First-principles data

Within r2SCAN shifted to the HSE06 gap, Mn<sub>2</sub>CaPN (space group Cmcm, no. 63) is found to have a n (E ∥ a, λ = 589 nm) of 4.83, a refractive index n along [010] at λ = 589 nm of 4.61 and a refractive index along the c axis at 589 nm of 4.38.